First-principles data

With r2SCAN+U and HSE06, we obtain for Ba<sub>2</sub>Co(OH)<sub>6</sub> (#14) a static dielectric constant of 12.7.
With DFT (r2SCAN), we obtain for BaHf<sub>2</sub>O<sub>5</sub> (#12) a static dielectric constant of 26.7.
With DFT (r2SCAN), we obtain for Dy<sub>3</sub>CuGeS<sub>7</sub> (#173) a static dielectric constant of 15.1.
Calculations on NaVTeO5 (P21/c) with DFT (r2SCAN) yield a static dielectric constant of 12.6.
With r2SCAN+U and HSE06, we obtain for SrCaCr(PO<sub>4</sub>)<sub>2</sub> (#2) a static dielectric constant of 8.4.
Calculations on TiNbVO<sub>6</sub> (#7) with r2SCAN, with HSE06's ε∞ yield a static dielectric constant of 56.8.
Calculations on HgGa<sub>2</sub>S<sub>2</sub>Se<sub>2</sub> (#5) with DFT (r2SCAN) yield a static dielectric constant of 12.0.
Calculations on NaLa2RuO6 (P21/c) with r2SCAN and HSE06 yield a static dielectric constant of 21.1.
Calculations on Zn2SnSe4 (I-4) (at 3 GPa) with DFT (PBEsol) (remark: doubtful) yield a static dielectric constant of 12.4.
With DFT (r2SCAN), we obtain for Cu2HgSiSe3S (Cm) a static dielectric constant of 15.5.
With DFT (r2SCAN), we obtain for Sr2InAlS5 (Cmc21) a static dielectric constant of 14.5.
Calculations on hexahydroborite (Ca[B(OH)<sub>4</sub>]<sub>2</sub>·2H<sub>2</sub>O) with r2SCAN and r2SCAN+rVV10 yield a static dielectric constant of 5.0.
With r2SCAN+D3(BJ), we obtain for AlGa<sub>3</sub>Se<sub>4</sub>F<sub>4</sub> (#156) a static dielectric constant of 8.3.
With r2SCAN and r2SCAN+rVV10, we obtain for CsHoCdTe<sub>3</sub> (#63) a static dielectric constant of 11.7.
With DFT (r2SCAN), we obtain for GeAs<sub>4</sub>S<sub>8</sub> (#216) a static dielectric constant of 30.7.
With DFT (r2SCAN), we obtain for Hf<sub>3</sub>Ni<sub>4</sub>Bi<sub>2</sub>Sb<sub>2</sub> (#121) a static dielectric constant of 22.4.
With r2SCAN and r2SCAN+rVV10, we obtain for RbGaS<sub>2</sub> (#15) a static dielectric constant of 8.1.
Calculations on zirconium germanate (ZrGeO<sub>4</sub>) (#65) (-3% biaxial strain in the (001) plane) with GAM yield a static dielectric constant of 32.6.
With r2SCAN+U+rVV10 and HSE06, we obtain for NiCo5O12 (P-1) a static dielectric constant of 11.8.
With DFT (PBEsol), we obtain for RbK2TlCl4 (P2/m) a static dielectric constant of 8.7.
Calculations on AlGa<sub>2</sub>AsO<sub>7</sub> (#8) with DFT (r2SCAN) yield a static dielectric constant of 9.0.
With r2SCAN and r2SCAN+rVV10, we obtain for Zn(NO<sub>3</sub>)<sub>2</sub>·2H<sub>2</sub>O (#14) a static dielectric constant of 5.8.
With r2SCAN and r2SCAN+rVV10, we obtain for HgZn<sub>3</sub>Te<sub>4</sub> (#31) a static dielectric constant of 11.9.
With DFT (r2SCAN), we obtain for calcium zirconium borate (CaZr(BO<sub>3</sub>)<sub>2</sub>) (#148) a static dielectric constant of 11.5.
With DFT (r2SCAN), we obtain for IGZO (InGaZnO<sub>4</sub>) (#160) (-1.5% uniaxial strain along [1-100]) a static dielectric constant of 10.5.
Calculations on Mg6SO3Se2 (P1) (+3% biaxial strain in the (100) plane, other dimensions held) with DFT (r2SCAN) yield a static dielectric constant of 9.4.
Calculations on NbMoO<sub>4</sub> (#109) with r2SCAN+U, with HSE06's ε∞ yield a static dielectric constant of 53.5.
With DFT (r2SCAN), we obtain for orthorhombic beryllium silicon nitride a static dielectric constant of 8.4.
Calculations on Zn<sub>2</sub>Ga<sub>3</sub>InO<sub>8</sub> (#166) with DFT (PBEsol) yield a static dielectric constant of 11.8.
With DFT (PBEsol), we obtain for CsK2I3 (P-3m1) (on the lattice of RbK2I3) a static dielectric constant of 5.2.
Calculations on 1T-zirconium(IV) sulfide with r2SCAN+D4 yield a static dielectric constant of 30.0. In experiments on ZrS2 (P-3m1), the static permittivity is 34.5 (in the basal plane, infrared reflectivity).
Calculations on ThTi<sub>3</sub>O<sub>8</sub> (#13) with hybrid DFT (HSE06) yield a static dielectric constant of 41.5.